Simulation summary

Q: What does r2SCAN+rVV10 with HSE06 band edges give for a Pt(111) [Fm-3m]/4H SiC(11-20) stack (remark: this method failed a lab check: a barrier's change between two metals on one substrate)?
A: The electron barrier is 2.07 eV and the hole barrier is 1.07 eV.

Q: What does r²SCAN give for AlTi₇O₁₂ (space group P1, No. 1)?
A: The volume is 10.0 Å³/atom.

Q: What does r²SCAN give for AlZnHf₂ (space group Amm2, No. 38)?
A: The interband ε2 (0.5 eV) is 43, the interband ε2 (0.75 eV) is 25, the interband ε2 (1 eV) is 16, the interband ε2 (1.25 eV) is 15, the interband ε2 (1.5 eV) is 16 and the interband ε2 (2 eV) is 13.

Q: What does r²SCAN give for ZnCa₂AsSb (space group Cmc2₁, No. 36) (remark: doubtful)?
A: The mean electron effective mass is 0.30 m_e.

Q: What does HSE06 + SOC give for electrons in InTeS (space group P21/c)?
A: The Seebeck coefficient at 300 K (doping 1e+18 per cm³) is -402 μV/K, the Seebeck coefficient at 300 K (doping 1e+19 per cm³) is -211 μV/K and the Seebeck coefficient at 300 K (doping 1e+20 per cm³) is -75 μV/K.

Q: What does r2SCAN with HSE06 band edges give for the Liᵢ defect in Be₂PN₃ (space group Cmc2₁, No. 36) (remark: further charges may be stable)?
A: The unpaired electrons (charge +1) is 0.00 and the unpaired electrons (charge 0) is 1.

Q: What does optPBE-vdW give for NiSi2 (space group Fm-3m) (remark: without LO-TO splitting)?
A: The highest zone-center phonon frequency is 300 cm-1.

Task: estimate the r2SCAN+U result for Ni₅P₆O₂₂ (space group P2₁/c, No. 14).
Answer: nearest neighbours (P–O) 1.49 Å and nearest neighbours (Ni–O) 1.90 Å

Q: What does r²SCAN give for Ir₂Lu (space group Fd-3m, No. 227)?
A: The states at the Fermi level per eV per atom of its element (Lu 5d) is 0.44, the states at the Fermi level per eV per atom of its element (Lu 4f) is 0.002 and the states at the Fermi level per eV per atom of its element (Ir 5d) is 0.55.

Task: estimate the HSE result for RbLiZrS3 (space group Cmcm).
Answer: computed least direct gap 2.46 eV and computed band gap with spin-orbit coupling 2.19 eV

Q: What does r²SCAN give for Ga₂PdNi₂ (space group P4/mbm, No. 127)?
A: The permittivity at 633 nm (ε1) is -2.7 and the permittivity at 633 nm (ε2) is 12.

Q: What does r²SCAN give for PtRb₂ClF₃ (space group Amm2, No. 38)?
A: The electron density of states mass is 2.6 m_e, the effective density of conduction states at 300 K is 1e+20 per cm³, the distance to the next conduction band is 2.31 eV, the hole mass is 1.5 m_e, the hole density of states mass is 8.6 m_e and the effective density of valence states at 300 K is 6.3e+20 per cm³.